Simulation summary

According to r2SCAN, YMnCoSi2 (space group I-4m2, tetragonal) has a net moment of 0.69 μB per atom.
At the optB86b-vdW level, MnC2N2SeS (space group Cm, monoclinic) (remark: not the ground state) shows a net moment of 0.71 μB per atom.
According to r2SCAN, Ba2VSbO6 (space group Fm-3m, cubic) has a net moment of 0.20 μB per atom.
At the r2SCAN+rVV10 level, GaGeSe (space group P6_3mc, hexagonal) shows a net moment of 0.00 μB per atom.